Simulation summary

Calculations on Ce1 Cu1 Ni1 (Pnma, #62) with r2SCAN yield a cell volume of 204.7 Å³ and a number of atoms in the cell of 12. With PET-MAD-S 1.6 (machine-learned potential), we obtain for rock-salt GeSe (Fm-3m) a cell volume (8 atoms) of 179.3 Å³. With HSE06, we obtain for Se1 Te3 Zr1 (Ama2, #40) a cell volume of 602.7 Å³ and a number of formula units Z of 4. Calculations on hafnium oxide (P4₂/nmc, #137) with PBEsol yield a cell volume of 64.74 Å³ and a number of atoms in the cell of 6. Calculations on ZrTa2TiSi4 (Pmmm) with PET-OMat-S (machine-learned potential) yield a cell volume (8 atoms) of 129.2 Å³ and a volume per atom of 16.15 Å³. With r2SCAN, we obtain for Ca2Bi2Se5 (P-3m1) a cell volume of 257.3 Å³ and a number of atoms in the cell of 9. Calculations on Ir6 Nb1 Ti5 (Immm, #71) with r2SCAN yield a cell volume of 359.6 Å³ and a number of formula units Z of 2. Calculations on Mo (Im-3m) with PBE yield a cell volume (2 atoms) of 31.52 Å³ and a volume per atom of 15.76 Å³. With r2SCAN, we obtain for Sn3 Th5 (P6₃/mcm, #193) a cell volume of 501.5 Å³ and a number of formula units Z of 2. With HSE06, we obtain for Ge1 Mg2 Si1 Sr2 (P4mm, #99) a cell volume (6 atoms) of 156.3 Å³. Calculations on Al1 Mo2 Sn1 Ti4 (R3̄m, #166) with vdW-DF-C09 yield a cell volume (hexagonal axes, Z = 3) of 390.1 Å³ and a volume per atom of 16.25 Å³. Calculations on PtIn2 (Fm-3m) with MS2 yield a cell volume (12 atoms) of 257.3 Å³. Calculations on As2 Se4 Sn1 (I4̄m2, #119) with PBEsol yield a cell volume (Z = 2) of 334.2 Å³ and a volume per atom of 23.87 Å³. Calculations on Ag1 In2 Li1 Mg2 (Pmma, #51) with r2SCAN yield a cell volume of 240.4 Å³ and a number of formula units Z of 2. Calculations on ZnTiSb2O6 (I-42d) with r²SCAN+rVV10 yield a cell volume (Z = 8) of 1205 Å³. With r²SCAN+rVV10, we obtain for Ag1 As1 Mo1 S1 (P3̄m1, #164) a cell volume (8 atoms) of 148.7 Å³.